## Cu3FePdNi3 (P4mm)
EAM (force field) results
cell volume V: 95.40 Å³
number of atoms in the cell: 8